DFT results

Calculations on Rb2MnBr3Cl in Ama2 with r2SCAN+U+rVV10 yield a net magnetic moment of 0.7 μB/atom.
Calculations on V3Mo2Cr2 in C2/m with r²SCAN yield a net magnetic moment of 0.0 μB/atom.
Calculations on Fe2LaO9RuSr2 in No. 164 with vdW-DF-C09 yield a net magnetic moment of 0.6 μB/atom.
Calculations on O128V2W31Zr15 in No. 146 with r²SCAN yield a net magnetic moment of 0.0 μB/atom.
With PBEsol+SOC, we obtain for Al2Fe3Ge in No. 123 a net magnetic moment of 0.2 μB/atom.
With r2SCAN+rVV10, we obtain for K2MgMo2O8·2H2O in No. 2 a net magnetic moment of 0.0 μB/atom.
With r2SCAN+rVV10, we obtain for KPuTe4 in No. 125 a net magnetic moment of 0.0 μB/atom.
With r2SCAN+U, we obtain for Cs2KNp2O7 in P-1 a net magnetic moment of 0.0 μB/atom.